First-principles data

MgS2O7 (space group C2) / HSE / unit-cell volume (Z = 2): 279.0 Å³ / volume per atom: 13.95 Å³
Ba3Pt2TiO9 (space group P63/mmc) / r²SCAN / unit-cell volume: 407.7 Å³ / number of atoms in the cell: 30
Fe5Al6 (space group Immm, No. 71) / PET-OMat-S (machine-learned potential) / cell volume V: 284.3 Å³ / number of atoms in the cell: 22 / volume per atom: 12.92 Å³
SrPd2Ag3 (space group Amm2, No. 38) / r²SCAN / volume of the conventional unit cell (12 atoms): 242.9 Å³
Zn2MgAl2 (space group I4/mmm, No. 139) / HISS / unit cell volume: 178.9 Å³ / number of atoms in the cell: 10 / volume per atom: 17.89 Å³
MnFe2Co2 (space group Imm2, No. 44) / MEAM (force field) / volume of the unit cell: 115.8 Å³ / number of atoms in the cell: 10
AgCu2 (space group I4/mmm, No. 139) / r²SCAN / cell volume V (6 atoms): 80.67 Å³ / volume per atom: 13.45 Å³
PtOF2 (space group Pca21, No. 29) / HSE06+D3 / cell volume V: 183.8 Å³ / number of atoms in the cell: 16
Zr8Cr (space group I4/mmm, No. 139) / MACE-MPA-0 (machine-learned potential) / unit cell volume (Z = 2): 399.1 Å³
HfRuC (space group P-62m, No. 189) / r²SCAN / unit cell volume (Z = 3): 111.4 Å³
LaTiAg6 (space group P63/mmc, No. 194) / r²SCAN / volume of the unit cell (Z = 2): 325.0 Å³ / volume per atom: 20.31 Å³
PrNiAs2 (space group I-4m2) / r²SCAN / unit cell volume: 159.9 Å³ / number of formula units Z: 2
In2AgSb (space group P4/mmm, No. 123) / r²SCAN / cell volume V: 97.83 Å³ / number of atoms in the cell: 4
ordered AlAs0.875Sb0.125 (space group P-4m2, No. 115) / GFN1-xTB (tight binding) / conventional cell volume (16 atoms): 353.8 Å³ / volume per atom: 22.11 Å³
Heusler Ru2TiSi / r2SCAN+rVV10 / unit-cell volume: 210.4 Å³ / number of formula units Z: 4
PbCu8Si3Se12 (space group P1, No. 1) / r2SCANh / conventional cell volume (Z = 1): 517.2 Å³
Sr16Cu7WO28 (space group P1) / r2SCAN+U / volume of the conventional unit cell (52 atoms): 746.7 Å³ / volume per atom: 14.36 Å³
Ta2HSe4 (space group R3m, No. 160) / GGA-PBE / unit cell volume (hexagonal axes, 21 atoms): 458.0 Å³
Zn2SiSe4 (space group I-4, No. 82) / r2SCAN+rVV10 / volume of the conventional unit cell: 319.5 Å³ / number of formula units Z: 2 / volume per atom: 22.82 Å³
ordered CdS0.375Se0.625 (space group R3m, No. 160) / Stillinger-Weber (force field) / cell volume (hexagonal axes, 48 atoms): 1276 Å³
Ir4Hg2Al3 (space group I4/mmm, No. 139) / r²SCAN / volume of the unit cell: 276.1 Å³ / number of formula units Z: 2
Ti2Pd2GaSb (space group Ama2) / r²SCAN / volume of the unit cell: 891.8 Å³ / number of formula units Z: 8
Al4N2PSb (space group Cm, No. 8) / r²SCAN / volume of the unit cell (16 atoms): 248.8 Å³
Zn6Se5Te (space group P3m1) / PET-MAD-S 1.6 (machine-learned potential) / volume of the unit cell: 284.5 Å³ / number of formula units Z: 1 / volume per atom: 23.71 Å³